MnMoTeO<sub>6</sub> (No. 18) was studied in r²SCAN+U+rVV10, where its constant-volume heat capacity (Cv, 50 K) equals 35.1 J/(mol K), its constant-volume heat capacity (Cv, 100 K) equals 83.7 J/(mol K), its constant-volume heat capacity (Cv, 200 K) equals 142.2 J/(mol K), its constant-volume heat capacity (Cv, 298 K) equals 171.9 J/(mol K), its constant-volume heat capacity (Cv, 600 K) equals 206.1 J/(mol K) and its constant-volume heat capacity (Cv, 1000 K) equals 217.8 J/(mol K). Within r²SCAN, harmonic, at constant volume, BaGa<sub>2</sub>Se<sub>4</sub> (No. 66) is found to have a lattice specific heat at 298 K in the harmonic approximation (r2SCAN) of 166.6 J/(mol K). Mg<sub>4</sub>PdAg<sub>5</sub> (No. 12) was studied in r²SCAN, where its hull distance equals 32 meV per atom, its E<sub>coh</sub> equals 2.78 eV per atom, its DOS at the Fermi level equals 0.30 per eV per atom, its bare Sommerfeld coefficient equals 7.0 mJ/(mol K²) and its mass density equals 7.10 g cm⁻³. Within r²SCAN, Ca<sub>6</sub>HfO<sub>8</sub> (No. 225) is found to have an average atomic volume at 300 K of 14.62 Å3/atom, a crystal density (300 K) of 4.14 g cm⁻³, a bulk modulus K<sub>0</sub> in the static approximation of 109 GPa, an incompressibility at 0 K of 106 GPa, an incompressibility at 300 K of 104 GPa and an isobaric heat capacity at 300 K of 314 J/(mol K). HfNbRuZn (No. 139) was studied in PBEsol+DMFT, where its Sommerfeld coefficient equals 7.532 mJ/(mol K²). Within r²SCAN, LaBi<sub>2</sub>F<sub>11</sub> (No. 72) is found to have a hull distance of 51 meV per atom, an E<sub>coh</sub> of 4.11 eV per atom, a DOS at the Fermi level of 0.08 per eV per atom, a bare Sommerfeld coefficient of 2.7 mJ/(mol K²), a mass density of 5.27 g cm⁻³ and a ΔE<sub>f</sub> with SOC of -2.732 eV per atom. Within PBEsol+DMFT, LaIrCo<sub>2</sub> (No. 166) (on the lattice of LaFeCo2) is found to have a Sommerfeld coefficient of 62.16 mJ/(mol K²). Within r²SCAN, PbPa<sub>2</sub>O<sub>6</sub> (No. 164) is found to have a constant-volume heat capacity (Cv, 50 K) of 45.0 J/(mol K), a constant-volume heat capacity (Cv, 100 K) of 93.6 J/(mol K), a constant-volume heat capacity (Cv, 200 K) of 156.6 J/(mol K), a constant-volume heat capacity (Cv, 298 K) of 186.3 J/(mol K), a constant-volume heat capacity (Cv, 600 K) of 213.3 J/(mol K) and a constant-volume heat capacity (Cv, 1000 K) of 220.5 J/(mol K).